DFT results

According to r²SCAN, SrZn2 (I41/amd, tetragonal) has an energy above the convex hull of 0.0 meV per atom, an E_coh per atom of 1.82 eV per atom, a density of states at the Fermi energy of 0.75 per eV per atom, a bare Sommerfeld coefficient of 5.28 mJ/(mol K²) and a mass per unit volume of 4.77 g cm⁻³.

At the r²SCAN level, ScPt2Al (Pmmm, orthorhombic) shows an energy above the convex hull of 77 meV per atom, an E_coh per atom of 5.93 eV per atom, a density of states at the Fermi energy of 0.33 per eV per atom, a bare Sommerfeld coefficient of 3.12 mJ/(mol K²), a mass per unit volume of 12.12 g cm⁻³ and a formation enthalpy with spin-orbit coupling of -1.160 eV per atom.